formula	symmetry	method	result
NaHS	P21/m	DFT-HSE06	cell volume 103.8 Å³; number of atoms in the cell 6
PtIrCa₂Ge₄	Amm2	DFT-r2SCAN	conventional cell volume (Z = 2) 308.6 Å³
Ga₃La₂Sr	P4/mmm	AM05	conventional cell volume (Z = 1) 162.2 Å³
SiSn	P63mc	GFN1-xTB (tight binding)	unit-cell volume 110.0 Å³; number of formula units Z 2; volume per atom 27.50 Å³
GaTi₄C₂S	P6̄m2	DFT-PBEsol	volume of the unit cell 101.9 Å³; number of atoms in the cell 8
ZnCd₂CaTe₄	R3m	DFT-r2SCAN	cell volume V (hexagonal axes, Z = 3) 851.8 Å³
Tl3Sb4O12	R-3	DFT-r2SCAN	unit cell volume (hexagonal axes) 927.4 Å³; number of atoms in the cell 57
Ti₅Ge₄N₃	R3̄m	DFT-r2SCAN	unit cell volume (hexagonal axes) 473.0 Å³; number of formula units Z 3
Al₂Ag₁₃	P1̄	DFT-r2SCAN	cell volume V 254.4 Å³; number of atoms in the cell 15; volume per atom 16.96 Å³
AgKO₂	C2/c	r2SCAN+D4	conventional cell volume 308.8 Å³; number of atoms in the cell 16
Sb₄SnGe₇	P2	PET-OMAD-S (machine-learned potential)	cell volume V 267.4 Å³; number of formula units Z 1
AlGaNP	P3m1	SevenNet-0 (machine-learned potential)	cell volume V (Z = 1) 64.92 Å³; volume per atom 16.23 Å³
ZnMg₆S₇	R3̄m	DFT-PBE	volume of the unit cell (hexagonal axes) 743.6 Å³; number of formula units Z 3
Hf₃N	P6₃22	DFT-PBEsol	volume of the unit cell (8 atoms) 136.0 Å³; volume per atom 17.00 Å³
Sn₄C₃Ge	P4̄3m	SevenNet-0 (machine-learned potential)	volume of the conventional unit cell (8 atoms) 150.3 Å³; volume per atom 18.79 Å³
Cu₂Hf₂Mg	P4/mbm	DFT-r2SCAN	volume of the conventional unit cell 175.3 Å³; number of atoms in the cell 10